Calculated properties

r2SCAN+U gives Ba3CuPtO6 (C2/c) a Ba 5p electron count per atom (filled states) of 5.8, an occupied Ba 5p band center relative to the valence band maximum of -11.48 eV, a Cu 3d electron count per atom (filled states) of 9.2, an occupied Cu 3d band center relative to the valence band maximum of -4.05 eV, a Pt 5d electron count per atom (filled states) of 7.7 and an occupied Pt 5d band center relative to the valence band maximum of -3.62 eV.
r²SCAN predicts that V2Ni9Rh (P4/mmm) has a V 3d electron count per atom (filled states) of 3.9, a centre of gravity of the occupied V 3d states with respect to the Fermi energy of -2.91 eV, a Ni 3d electron count per atom (filled states) of 8.8, a centre of gravity of the occupied Ni 3d states with respect to the Fermi energy of -2.33 eV, a Rh 4d electron count per atom (filled states) of 8.5 and a centre of gravity of the occupied Rh 4d states with respect to the Fermi energy of -2.59 eV.
r²SCAN predicts that YInSn (Cmcm) has an Y 4d electron count per atom (filled states) of 2.2, a centre of gravity of the occupied Y 4d states with respect to the Fermi energy of -2.01 eV, an In 5s electron count per atom (filled states) of 1.2, a centre of gravity of the occupied In 5s states with respect to the Fermi energy of -5.16 eV, an In 5p electron count per atom (filled states) of 2.0 and a centre of gravity of the occupied In 5p states with respect to the Fermi energy of -2.70 eV.
r²SCAN predicts that Zr2Ti3Nb2 (C2/m) has a Zr 4d electron count per atom (filled states) of 3.2, a centre of gravity of the occupied Zr 4d states with respect to the Fermi energy of -1.53 eV, a Ti 3d electron count per atom (filled states) of 2.8, a centre of gravity of the occupied Ti 3d states with respect to the Fermi energy of -1.17 eV, a Nb 4d electron count per atom (filled states) of 4.5 and a centre of gravity of the occupied Nb 4d states with respect to the Fermi energy of -1.41 eV.
r2SCAN+rVV10 gives Rb3CeNd2Se6 (C2/m) a Rb 4p electron count per atom (filled states) of 6.0, an occupied Rb 4p band center relative to the valence band maximum of -11.65 eV, a Ce 5d electron count per atom (filled states) of 1.7, a Ce 4f electron count per atom (filled states) of 1.2, an occupied Ce 4f band center relative to the valence band maximum of -0.21 eV and a Nd 5d electron count per atom (filled states) of 1.8.
r2SCAN+rVV10 gives CsRuCl6 (R-3m) a Cs 5p electron count per atom (filled states) of 6.0, an occupied Cs 5p band center relative to the valence band maximum of -6.22 eV, a Ru 4d electron count per atom (filled states) of 6.0, an occupied Ru 4d band center relative to the valence band maximum of -3.87 eV, a Cl 3p electron count per atom (filled states) of 5.3 and an occupied Cl 3p band center relative to the valence band maximum of -1.83 eV.
r2SCAN+U gives AgMnO3 (P-1) an Ag 4d electron count per atom (filled states) of 9.4, a centre of gravity of the occupied Ag 4d states with respect to the Fermi energy of -3.20 eV, a Mn 3d electron count per atom (filled states) of 4.8, a centre of gravity of the occupied Mn 3d states with respect to the Fermi energy of -4.25 eV, an O 2p electron count per atom (filled states) of 4.9 and a centre of gravity of the occupied O 2p states with respect to the Fermi energy of -3.44 eV.
r2SCAN+rVV10 predicts that RbNaAuAs (P21/m) has a Rb 4p electron count per atom (filled states) of 6.0, an occupied Rb 4p band center relative to the valence band maximum of -12.01 eV, an Au 5d electron count per atom (filled states) of 9.7, an occupied Au 5d band center relative to the valence band maximum of -4.00 eV, an As 4s electron count per atom (filled states) of 1.8 and an occupied As 4s band center relative to the valence band maximum of -10.03 eV.
r²SCAN gives Ba2PdGa3Ge4 (P-4m2) a Ga 4p electron count per atom (filled states) of 2.2, a centre of gravity of the occupied Ga 4p states with respect to the Fermi energy of -4.22 eV, a Ge 4s electron count per atom (filled states) of 1.4, a centre of gravity of the occupied Ge 4s states with respect to the Fermi energy of -8.48 eV, a Ge 4p electron count per atom (filled states) of 2.9 and a centre of gravity of the occupied Ge 4p states with respect to the Fermi energy of -3.17 eV.
r2SCAN+U predicts that CuCrF5 (C2/m) has a Cu 3d electron count per atom (filled states) of 9.1, an occupied Cu 3d band center relative to the valence band maximum of -3.54 eV, a Cr 3d electron count per atom (filled states) of 3.8, an occupied Cr 3d band center relative to the valence band maximum of -2.09 eV, a F 2p electron count per atom (filled states) of 5.7 and an occupied F 2p band center relative to the valence band maximum of -3.70 eV.
r²SCAN gives Y2CoS (Cmcm) an Y 4d electron count per atom (filled states) of 2.1, a centre of gravity of the occupied Y 4d states with respect to the Fermi energy of -2.66 eV, a Co 3d electron count per atom (filled states) of 7.8, a centre of gravity of the occupied Co 3d states with respect to the Fermi energy of -2.21 eV, a S 3p electron count per atom (filled states) of 4.6 and a centre of gravity of the occupied S 3p states with respect to the Fermi energy of -5.35 eV.
r²SCAN gives Li3AlMo2O6(AsO4)2 (P-1) an As 4p electron count per atom (filled states) of 1.2, an occupied As 4p band center relative to the valence band maximum of -4.53 eV, an O 2p electron count per atom (filled states) of 4.9 and an occupied O 2p band center relative to the valence band maximum of -2.26 eV.
r2SCAN+rVV10 gives Rb3Hg2Cl5F2 (I4/mmm) a Rb 4p electron count per atom (filled states) of 6.0, an occupied Rb 4p band center relative to the valence band maximum of -9.48 eV, a Hg 5d electron count per atom (filled states) of 9.9, an occupied Hg 5d band center relative to the valence band maximum of -5.52 eV, a Cl 3p electron count per atom (filled states) of 5.7 and an occupied Cl 3p band center relative to the valence band maximum of -2.04 eV.
r2SCAN+rVV10 predicts that C10H12FNO3 (P21) has a N 2p electron count per atom (filled states) of 3.9, an occupied N 2p band center relative to the valence band maximum of -7.12 eV, a F 2p electron count per atom (filled states) of 5.3 and an occupied F 2p band center relative to the valence band maximum of -5.24 eV.
r2SCAN+rVV10 predicts that Bi7Sb5 (Cm) has a Bi 6s electron count per atom (filled states) of 1.9, a centre of gravity of the occupied Bi 6s states with respect to the Fermi energy of -11.04 eV, a Bi 6p electron count per atom (filled states) of 3.0, a centre of gravity of the occupied Bi 6p states with respect to the Fermi energy of -3.03 eV, a Sb 5s electron count per atom (filled states) of 1.8 and a centre of gravity of the occupied Sb 5s states with respect to the Fermi energy of -9.14 eV.
r²SCAN predicts that La2MgSn (P4/mmm) has a Sn 5p electron count per atom (filled states) of 3.0 and a centre of gravity of the occupied Sn 5p states with respect to the Fermi energy of -1.85 eV.